Calculated properties

When MnP-type CoAs is calculated with GGA-PBE, the unit cell volume is 107.4 Å³ and the number of atoms in the cell is 8.